Calculated properties

At the linear response in r²SCAN level, ScTiN2 [R-3m] shows an electron-phonon coupling constant λ (r2SCAN) of 0.45.
At the linear response in r²SCAN level, La7Te8 [Fm-3m] shows an electron-phonon coupling constant λ (r2SCAN) of 0.29.